amorphous GeO2, P on Ge's site by HSE (remark: this method failed its lab check; a learned potential made the glass; the carrier often lies away from the defect) -> standard deviation of the (+1/0) charge transition level above the VBM across sites 0.39 eV, standard deviation of the (0/-1) charge transition level above the VBM across sites 0.45 eV, standard deviation of the (+1/-1) charge transition level above the VBM across sites 0.38 eV